## B-type Sc2O3 (C2/m), P substituting for O (site 3 of 5), 1 in 27
r²SCAN results
total magnetization of the cell: 1 μB
maximum atom-resolved spin moment: 0.417 μB

## tetragonal zircon VBiO$_{4}$, Co incorporated on the Bi sublattice (Co$_{Bi}$), x_Co = 25%
rMGGAC results
total magnetization of the cell: 0.000 μB
maximum atom-resolved spin moment: 0.104 μB

## Zn$_{5}$Hg$_{2}$Se$_{7}$ (Imm2), Cu incorporated on the Hg sublattice (Cu$_{Hg}$), 1/4 substitution
r2SCAN+D3(BJ) results
remark: doubtful: the moment doesn't fit the electron count, so bands are partly filled on this k-mesh
total magnetization of the cell: 0.664 μB
maximum atom-resolved spin moment: 0.202 μB

## InTl$_{2}$YBr$_{6}$ (R3), Pb incorporated on the Tl sublattice (Pb$_{Tl}$) (site 2 of 2), 1/6 substitution
LDA results
total magnetization of the cell: 1 μB
maximum atom-resolved spin moment: 0.139 μB

## thortveitite-type In$_{2}$Ge$_{2}$O$_{7}$, Bi incorporated on the Ge sublattice (Bi$_{Ge}$), 1/6 substitution
r²SCAN results
total magnetization of the cell: 1 μB
maximum atom-resolved spin moment: 0.255 μB

## K5AuO2Te (P4/mmm), Pt substituting for Au, 1 in 4
r²SCAN results
total magnetization of the cell: 1 μB
maximum atom-resolved spin moment: 0.440 μB

## trirutile-type Ta$_{2}$NiO$_{6}$, Ag incorporated on the Ta sublattice (Ag$_{Ta}$), x_Ag = 25%
WC results
remark: doubtful: the moment doesn't fit the electron count, so bands are partly filled on this k-mesh
total magnetization of the cell: 1.198 μB
maximum atom-resolved spin moment: 0.776 μB

## RhCuF$_{6}$ (P-31c), O incorporated on the F sublattice (O$_{F}$), x_O = 8.33%
r2SCAN+D3(BJ) results
remark: doubtful: the cells may be in different spin or electronic states, so their differences needn't come from the stated change
total magnetization of the cell: 3 μB
maximum atom-resolved spin moment: 0.900 μB

## PbLaO$_{2}$Cl (P2$_{1}$/m), Ba incorporated on the La sublattice (Ba$_{La}$), 1/6 substitution
rMS-RPBEl results
total magnetization of the cell: 0.999 μB
maximum atom-resolved spin moment: 0.206 μB

## Al8P5Sb3 (Amm2), neutral Sb vacancy (site 1 of 2), 32-atom cell
mTASK results
total magnetization of the cell: 1 μB
maximum atom-resolved spin moment: 0.124 μB

## SnVS$_{4}$ (P2/c), neutral S vacancy (Vac$_{S}$) (next to 2 Sn and 1 V), supercell of 24 atoms
HISS results
total magnetization of the cell: 6 μB
maximum atom-resolved spin moment: 1.823 μB

## Ba2CaPd3O6 (Fmmm), Ga substituting for Pd (site 2 of 2), 1 in 6
WC results
total magnetization of the cell: 1 μB
maximum atom-resolved spin moment: 0.566 μB